{"compound": "RhPt3", "space_group": "P4/mmm", "method": "r²SCAN", "unscreened plasma energy of free electrons [eV]": 7.49, "least unscreened plasma energy over polarisations [eV]": 6.98, "plasmonic quality −ε1/ε2 at 633 nm": 0.94, "sunlight absorbed by an opaque piece [%]": 20, "daylight through a 10 nm film [%]": 15, "width of hyperbolic range [eV]": 0.00}
{"compound": "CaPd3", "space_group": "Pm-3m", "method": "r²SCAN", "unscreened plasma energy of free electrons [eV]": 4.56, "lowest plasmon [eV]": 8.83, "plasmonic quality −ε1/ε2 at 633 nm": 0.06, "sunlight absorbed by an opaque piece [%]": 46, "daylight through a 10 nm film [%]": 29, "mean interband ε2 from 800 to 2500 nm": 18}